Computed values

Compound  Space group  Theory  Result
AgCu2SbSe4  I-42m  r2SCAN meta-GGA  Ag 4d contribution to N(E_F) in states per eV per Ag atom 0.016; Cu 3d contribution to N(E_F) in states per eV per Cu atom 0.054; Sb 5s contribution to N(E_F) in states per eV per Sb atom 0.021; Sb 5p contribution to N(E_F) in states per eV per Sb atom 0.003; Se 4p contribution to N(E_F) in states per eV per Se atom 0.056
TaPd8Au2  C2/m  r2SCAN meta-GGA  Ta 5d contribution to N(E_F) in states per eV per Ta atom 0.50; Pd 4d contribution to N(E_F) in states per eV per Pd atom 0.21; Au 5d contribution to N(E_F) in states per eV per Au atom 0.087
Sr2Ni12P7  P-6, no. 174  r2SCAN meta-GGA  Sr 4d contribution to N(E_F) in states per eV per Sr atom 0.43; Ni 3d contribution to N(E_F) in states per eV per Ni atom 0.81; P 3p contribution to N(E_F) in states per eV per P atom 0.46
La3YAl4  P4/mmm, no. 123  r2SCAN meta-GGA  La 5d contribution to N(E_F) in states per eV per La atom 0.33; La 4f contribution to N(E_F) in states per eV per La atom 0.061; Y 4d contribution to N(E_F) in states per eV per Y atom 0.29; Al 3p contribution to N(E_F) in states per eV per Al atom 0.14